Within r2SCAN+U, a neutral O vacancy in CaNi4O8 (space group R-3m) (site 6c at 0 0 0.22, O-rich) is found to have an E_f of 1.14 eV.
Within r²SCAN, a neutral V_Ni center in β-nickel monoaluminide (Ni-rich conditions) is found to have an E_f of 1.04 eV.
A neutral Se_i center in AgCo4Se8 (space group I-4m2, No. 119) (26-atom simulation cell, with respect to the elemental phases) was studied in PBEsol, where its E_f equals 0.73 eV.
Within r2SCAN+rVV10, a neutral Vac_O center (next to 1 V and 1 W) in W2NbVO10 (space group P4mm, No. 99) (28-atom simulation cell, with respect to the elemental phases) (remark: doubtful: it includes the strain energy of another functional's geometry) is found to have an E_f of 3.67 eV.
Within r2SCAN+rVV10, a neutral Ag vacancy in AgGaTeS (space group Cc) (Ag-rich) is found to have an E_f of 0.55 eV.
A neutral V_O center in Zr4CO (space group Pnc2, No. 30) (24-atom simulation cell, with respect to the elemental phases) was studied in PBEsol, where its E_f equals 6.04 eV.
A neutral V_Ge center in tetragonal germanium phosphide (32-atom cell, Ge-rich growth conditions) was studied in HSE06 (remark: doubtful: it includes the strain energy of another functional's geometry), where its E_f equals 1.28 eV.
Within r2SCAN+SOC, a neutral Ag vacancy (site 3 of 4) in Ag5In2Sn (space group Pmmm) (32-atom cell, from the pure elements) (remark: doubtful: it includes the strain energy of another functional's geometry) is found to have an E_f of 0.34 eV.
A neutral Al_Sb center in AlY6Sb2 (space group P-62m, No. 189) (27-atom simulation cell, with respect to the elemental phases) was studied in r2SCAN+SOC (remark: doubtful: it includes the strain energy of another functional's geometry), where its E_f equals 2.04 eV.
Within mBEEF, a neutral Re_Zr center in a sheet of ReZrS4 (36-atom simulation cell, with respect to the elemental phases) (remark: doubtful: it includes the strain energy of another functional's geometry) is found to have an E_f of 2.55 eV.
A neutral V_Ge center in GeAs4Se8 (space group F-43m, No. 216) (Ge-rich conditions) was studied in r2SCAN+rVV10, where its E_f equals 1.67 eV.
Within r²SCAN, a neutral Vac_N center in VTiN2 (space group P4/mmm, No. 123) (Wyck. 1b, frac. coords. 0 0 0.5, N-rich environment) is found to have an E_f of 2.40 eV.
A neutral V_Zr center (site 2 of 3) in TiZr3As4 (space group P3m1, No. 156) (32-atom simulation cell, with respect to the elemental phases) was studied in optB86b-vdW (remark: doubtful: it includes the strain energy of another functional's geometry), where its E_f equals 2.99 eV.